| formula | system | method | relaxation volume ΔV_rel [Å³ per solute atom] |
|---|---|---|---|
| rock-salt erbium monophosphide | dilute F atom occupying a P lattice site | DFT-r2SCAN | -6.4 |